First-principles data

compound	symmetry	functional	result
AlBiO<sub>4</sub>	P3<sub>1</sub>21, #152	MACE-MPA-0 (machine-learned potential)	unit cell volume (18 atoms) 291.1 Å³
InAl2As2Sb	Imm2	PET-OMat-S+D3(BJ) (machine-learned potential)	unit cell volume 318.3 Å³; number of atoms in the cell 12
BiIn<sub>3</sub>O<sub>12</sub>Sb<sub>4</sub>	P1, #1	r²SCAN	unit cell volume (Z = 1) 358.2 Å³; volume per atom 17.91 Å³
In<sub>4</sub>S<sub>3</sub>Se	Pm, #6	PET-OMat-S+D3(BJ) (machine-learned potential)	unit cell volume 190.0 Å³; number of formula units Z 1
cubic barium fluoride	-	revTPSS	unit cell volume 239.2 Å³; number of formula units Z 4
Au<sub>7</sub>Cu	Fm-3m, #225	EAM (force field)	unit cell volume 524.0 Å³; number of atoms in the cell 32
AgAu	R-3m, #166	vdW-DF3-opt1	unit cell volume (hexagonal axes, Z = 3) 101.8 Å³
Pb<sub>5</sub>S<sub>5</sub>SnTe	P3m1, #156	optB88-vdW	unit cell volume 362.0 Å³; number of atoms in the cell 12; volume per atom 30.17 Å³
Ir<sub>3</sub>Ru<sub>3</sub>Ti<sub>2</sub>	P-3m1, #164	HSE	unit cell volume 224.7 Å³; number of formula units Z 2
Si<sub>3</sub>Zr<sub>2</sub>	Pmmn, #59	GGA-PBEsol	unit cell volume 670.4 Å³; number of atoms in the cell 40
MnGeTe2	P4/nmm	r2SCAN+rVV10	unit cell volume (8 atoms) 226.7 Å³
MgS	R3m	LDA	unit cell volume (hexagonal axes, 24 atoms) 526.6 Å³
Cd2SeTe	R3m	r2SCAN+rVV10+SOC	unit cell volume (hexagonal axes, 12 atoms) 376.8 Å³
Al<sub>3</sub>MgO<sub>8</sub>Sb	R-3m, #166	r²SCAN	unit cell volume (hexagonal axes) 407.9 Å³; number of atoms in the cell 39; volume per atom 10.46 Å³
Ru3P4	P21/m	r2SCAN+rVV10	unit cell volume (14 atoms) 200.5 Å³; volume per atom 14.32 Å³
Mo<sub>2</sub>O<sub>36</sub>Sc<sub>18</sub>Se	P-3, #147	r2SCANh	unit cell volume 632.7 Å³; number of atoms in the cell 57